Computed values

At the r2SCAN level, Al3Co3Si [#166] shows a shear modulus of elasticity of 103 GPa, a modulus of elasticity of 258 GPa, a Poisson ratio (ν) of 0.25, a ρ_calc of 5.47 g/cc, a bulk modulus (K) of 172 GPa and a universal anisotropy of 0.35.
At the r2SCAN level, potassium hexahydridoplatinate (K2PtH6) [#225] shows a shear modulus of elasticity of 10.0 GPa, a modulus of elasticity of 25.3 GPa, a Poisson ratio (ν) of 0.27, a ρ_calc of 3.47 g/cc, a bulk modulus (K) of 18.3 GPa and a universal anisotropy of 0.01.
At the r2SCAN level, Al6Ag5 [#12] shows a shear modulus of elasticity of 40.8 GPa, a modulus of elasticity of 108 GPa, a Poisson ratio (ν) of 0.32, a ρ_calc of 6.44 g/cc, a bulk modulus (K) of 102 GPa and a universal anisotropy of 0.15.
According to r2SCAN, SnIrRuZr [#119] has a shear modulus of elasticity of 96.7 GPa, a modulus of elasticity of 252 GPa, a Poisson ratio (ν) of 0.30, a ρ_calc of 12.3 g/cc, a bulk modulus (K) of 211 GPa and a universal anisotropy of 0.28.
At the r2SCAN level, In7Pd2Sc [#139] shows a shear modulus of elasticity of 33.1 GPa, a modulus of elasticity of 87.1 GPa, a Poisson ratio (ν) of 0.31, a ρ_calc of 7.98 g/cc, a bulk modulus (K) of 78.1 GPa and a universal anisotropy of 0.10.
According to r2SCAN, Rh2PdInB [P4/mmm] has a shear modulus of elasticity of 79.1 GPa, a modulus of elasticity of 209 GPa, a Poisson ratio (ν) of 0.32, a ρ_calc of 10.3 g/cc, a bulk modulus (K) of 197 GPa and a universal anisotropy of 0.74.
According to r2SCAN, Mo2WNbB4 [#38] has a shear modulus of elasticity of 206 GPa, a modulus of elasticity of 509 GPa, a Poisson ratio (ν) of 0.23, a ρ_calc of 10.1 g/cc, a bulk modulus (K) of 319 GPa and a universal anisotropy of 0.13.
According to r2SCAN, Al2ZrSc9 [#123] has a shear modulus of elasticity of 35.3 GPa, a modulus of elasticity of 89.4 GPa, a Poisson ratio (ν) of 0.27, a ρ_calc of 3.35 g/cc, a bulk modulus (K) of 63.3 GPa and a universal anisotropy of 1.5.
At the r2SCAN level, CuY3N [#63] shows a shear modulus of elasticity of 38.0 GPa, a modulus of elasticity of 99.0 GPa, a Poisson ratio (ν) of 0.30, a ρ_calc of 5.50 g/cc, a bulk modulus (K) of 82.3 GPa and a universal anisotropy of 0.55.
According to r2SCAN, Sc3Te2S2 [#12] has a shear modulus of elasticity of 37.1 GPa, a modulus of elasticity of 92.3 GPa, a Poisson ratio (ν) of 0.25, a ρ_calc of 4.52 g/cc, a bulk modulus (K) of 60.2 GPa and a universal anisotropy of 0.66.
According to r2SCAN, CrBiTeO6 [#163] has a shear modulus of elasticity of 71 GPa and a modulus of elasticity of 185 GPa.
At the r2SCAN level, Na6WP4 [P63mc] shows a shear modulus of elasticity of 16.8 GPa, a modulus of elasticity of 42.9 GPa, a Poisson ratio (ν) of 0.28, a ρ_calc of 2.88 g/cc, a bulk modulus (K) of 31.9 GPa and a universal anisotropy of 0.01.